{"formula": "SiS2-type beryllium dichloride", "case": "Al on the Be site (Al_{Be})", "xc": "r2SCAN+rVV10 with HSE06 band edges", "number of unpaired spins in charge state +1": 0.00, "number of unpaired spins in charge state 0": 1, "number of unpaired spins in charge state -1": 0.00, "number of unpaired spins in charge state -2": 1}
{"formula": "Al3NPAs", "sg": "Imm2", "case": "at 2.5 GPa", "xc": "HSE06", "calculated minimum direct band gap [eV]": 1.261}
{"formula": "Zr2S3Te", "sg": "Pmn21", "xc": "r2SCAN+rVV10", "bulk modulus [GPa]": 30}
{"formula": "Sc9HfAl2", "sg": "P4/mmm", "xc": "r2SCAN", "bulk modulus [GPa]": 65}